Simulation summary

We ran HSE06+D3 on Cu2ZnSiTe2S2 (C2) and found that its cell volume (Z = 2) is 338.7 Å³.

When tetragonal BaCaHf$_{2}$O$_{6}$ (P4/mmm, #123) is calculated with SevenNet-l3i5 (machine-learned potential), the unit cell volume is 143.2 Å³ and the number of formula units Z is 1.

When monoclinic RbOH (P2$_{1}$/m, #11) is calculated with PET-MAD-S 1.6+D3(BJ) (machine-learned potential), the cell volume V is 96.88 Å³, the number of formula units Z is 2 and the volume per atom is 16.15 Å³.

We ran HSE06 on tetragonal LaMo$_{2}$Si$_{2}$C (P4/mmm, #123) and found that its unit cell volume is 96.78 Å³, its number of formula units Z is 1 and its volume per atom is 16.13 Å³.

When rhombohedral Sc$_{2}$Se$_{3}$ (R-3c, #167) is calculated with PET-MAD-S 1.6 (machine-learned potential), the volume of the conventional unit cell (hexagonal axes) is 731.1 Å³ and the number of formula units Z is 6.

We ran PBEsol on hexagonal MnNi$_{6}$Cd (P-6m2, #187) and found that its unit-cell volume (Z = 1) is 93.22 Å³ and its volume per atom is 11.65 Å³.

We ran r²SCAN on ScAlSn (Cmcm) and found that its volume of the conventional unit cell (Z = 4) is 254.2 Å³.

We ran PET-MAD-S 1.6 (machine-learned potential) on hexagonal Nb$_{2}$RuAl$_{3}$ (P6$_{3}$/mmc, #194) and found that its unit cell volume (12 atoms) is 184.4 Å³.

We ran r²SCAN on tetragonal Lu$_{7}$Y$_{2}$Pd$_{6}$Cu (P4mm, #99) and found that its unit-cell volume is 345.3 Å³, its number of formula units Z is 1 and its volume per atom is 21.58 Å³.

We ran r²SCAN on Sc5O2N3 (R-3m) and found that its conventional cell volume (hexagonal axes) is 336.6 Å³ and its number of atoms in the cell is 30.

We ran r²SCAN on FeCuC (Pm) and found that its unit cell volume is 396.0 Å³, its number of formula units Z is 12 and its volume per atom is 11.00 Å³.

We ran PET-OMAD-S (machine-learned potential) on Ti2ZrC (P63/mmc) and found that its unit cell volume (Z = 2) is 121.7 Å³ and its volume per atom is 15.22 Å³.